| compound | symmetry | theory | result | expt. |
|---|---|---|---|---|
| TaTe | #187 | DFT (r2SCAN) | shear elastic modulus 66 GPa; Young's modulus E 171 GPa | - |
| EuNiSi$_{2}$ | #63 | DFT (r2SCAN) | shear elastic modulus 67.4 GPa; Young's modulus E 166 GPa; Poisson's ratio ν 0.23; crystallographic density D$_{x}$ 6.47 g/cm3; inverse volume compressibility 103 GPa; universal anisotropic index 0.23 | - |
| BaMn$_{2}$V$_{2}$O$_{8}$ | #148 | r2SCAN+U | shear elastic modulus 38.8 GPa; Young's modulus E 98.7 GPa; Poisson's ratio ν 0.27; crystallographic density D$_{x}$ 4.58 g/cm3; inverse volume compressibility 65.0 GPa; universal anisotropic index 0.76 | - |
| Co2NbGa | Fm-3m | DFT (r2SCAN) | shear elastic modulus 99.4 GPa; Young's modulus E 257 GPa; Poisson's ratio ν 0.29; crystallographic density D$_{x}$ 8.96 g/cm3; inverse volume compressibility 206 GPa; universal anisotropic index 0.62 | - |
| ordered VSe$_{0.5}$S$_{1.5}$ | #12 | r2SCAN+rVV10 | shear elastic modulus 20.6 GPa; Young's modulus E 52.3 GPa; Poisson's ratio ν 0.27; crystallographic density D$_{x}$ 4.06 g/cm3; inverse volume compressibility 32.1 GPa; universal anisotropic index 5.3 | - |
| BaZnSnS$_{4}$ | #43 | r2SCAN+rVV10 | shear elastic modulus 18.9 GPa; Young's modulus E 48.7 GPa; Poisson's ratio ν 0.29; crystallographic density D$_{x}$ 4.03 g/cm3; inverse volume compressibility 37.9 GPa; universal anisotropic index 0.43 | density 3.99 g/cm³ (orthorhombic, calculated from X-ray cell) |
| Ta$_{3}$V$_{2}$B$_{6}$ | #65 | DFT (r2SCAN) | shear elastic modulus 234 GPa; Young's modulus E 557 GPa; Poisson's ratio ν 0.19; crystallographic density D$_{x}$ 10.8 g/cm3; inverse volume compressibility 298 GPa; universal anisotropic index 0.08 | - |
| Ca$_{2}$Au$_{3}$Al$_{4}$Si$_{2}$ | #65 | DFT (r2SCAN) | shear elastic modulus 40.7 GPa; Young's modulus E 107 GPa; Poisson's ratio ν 0.31; crystallographic density D$_{x}$ 6.45 g/cm3; inverse volume compressibility 91.7 GPa; universal anisotropic index 0.55 | - |
| NdNiGa$_{4}$ | #63 | DFT (r2SCAN) | shear elastic modulus 51.8 GPa; Young's modulus E 131 GPa; Poisson's ratio ν 0.26; crystallographic density D$_{x}$ 7.59 g/cm3; inverse volume compressibility 91.0 GPa; universal anisotropic index 0.17 | - |
| Co$_{2}$O$_{3}$ | #60 | DFT (r2SCAN) | shear elastic modulus 179 GPa; Young's modulus E 444 GPa | - |
| TiNF | #129 | r2SCAN+rVV10 | shear elastic modulus 47 GPa; Young's modulus E 116 GPa | - |
| OsSbSe | #61 | r2SCAN+rVV10 | shear elastic modulus 104 GPa; Young's modulus E 256 GPa | - |
| RaCl$_{2}$ | #225 | r2SCAN+rVV10 | shear elastic modulus 12.0 GPa; Young's modulus E 32.0 GPa; Poisson's ratio ν 0.33; crystallographic density D$_{x}$ 4.72 g/cm3; inverse volume compressibility 32.1 GPa; universal anisotropic index 0.10 | RaCl2 (phase not stated): density 4.91 g/cm³ (monoclinic) |
| TiP$_{2}$O$_{7}$ | #4 | r2SCAN+U | shear elastic modulus 43.7 GPa; Young's modulus E 109 GPa | - |
| SrCa(CO$_{3}$)$_{2}$ | #26 | r2SCAN+rVV10 | shear elastic modulus 36 GPa; Young's modulus E 93 GPa | - |
| Sc$_{4}$RhIn | #216 | DFT (r2SCAN) | shear elastic modulus 37.2 GPa; Young's modulus E 96.8 GPa; Poisson's ratio ν 0.30; crystallographic density D$_{x}$ 5.06 g/cm3; inverse volume compressibility 80.6 GPa; universal anisotropic index 0.04 | - |